orthorhombic Zr2BC (space group Cmcm) | r2SCAN | net magnetization: 0.0 Bohr magnetons per atom
trigonal chromium gallium fluoride (CrGaF6) (space group P-3) | PBEsol | net magnetization: 0.4 Bohr magnetons per atom